DFT results

* Bi2CaF11 [Ibam]: DFT-r2SCAN average Bader volume of Ca 11.8 Å^3, average Bader volume of Bi 12.6 Å^3, average Bader volume of F 15.3 Å^3
* Au5Cu6Pt [Immm]: DFT-r2SCAN Bader partial charge averaged over Pt sites -0.48 e, Bader partial charge averaged over Cu sites 0.36 e, Bader partial charge averaged over Au sites -0.33 e
* CrCa2N3 [P-1], at 600 K: DFT-r2SCAN lattice thermal conductivity along the a axis 2.2 W/(m K), b-axis lattice thermal conductivity 3.2 W/(m K), phonon thermal conductivity parallel to c 3.5 W/(m K)
* FrYZnPo3 [Cmcm]: r²SCAN+rVV10 energy above the convex hull 0.0 meV atom⁻¹, mass density 7.21 g/cm³, ΔE_f with SOC -0.941 eV/atom
* Nb2Fe2O7 [C2/m]: r²SCAN+U volume dependence of the magnetic moment, ∂ln m/∂ln V 0.05, hydrostatic bulk modulus 87.4 GPa
* c-BAs: MN15-L theoretical bandgap energy 1.41 eV [lab value: band gap 1.82 eV (zincblende)]
* VCr2Pt8 [Immm]: MACE-MPA-0 (machine-learned potential) frequency of the lowest Γ-point optical mode (negative values denote imaginary frequencies) 56.36 cm-1
* DyRuSi [Pnma]: DFT-r2SCAN Dy-5d N(E_F) per eV per Dy atom 0.74, Ru-4d N(E_F) per eV per Ru atom 0.82, Si-3p N(E_F) per eV per Si atom 0.51
* Co2Sb2O5 [P1]: r²SCAN+U+rVV10 magnetic moment per atom 0.00 μ_B/atom
* Ba2ZnSbP [P21/m], electrons: r²SCAN+SOC (remark: The undoped crystal's own electrons and holes change the coefficient by 10 μV/K or more up to 10¹⁸ per cm³ at 600 K and up to 10¹⁹ at 900 K, and the second set's often at heavier doping and lower temperature too. Those values, of which some even have their sign reversed, hang on the gap, and on giving electrons and holes the same relaxation time. r2SCAN usually makes a gap too narrow. HSE06 gives these bands a gap of 0.92 eV) Seebeck coefficient (1e+18 cm⁻³ doping, 600 K) -591 uV/K, Seebeck coefficient (1e+19 cm⁻³ doping, 600 K) -463 uV/K, Seebeck coefficient (1e+20 cm⁻³ doping, 600 K) -269 uV/K, Seebeck coefficient (1e+21 cm⁻³ doping, 600 K) -95 uV/K
* VCoRhZn [F-43m]: DFT-r2SCAN abs. cross section per particle volume (small sphere in water, 400–700 nm) 8.3 μm²/μm³, abs. cross section per particle volume (small sphere in water, 700–1350 nm) 2.8 μm²/μm³
* LiAgC2 [P-6m2], (11-20) surface, 7.5 Å film: DFT-PBEsol surface energy σ 0.27 J/m2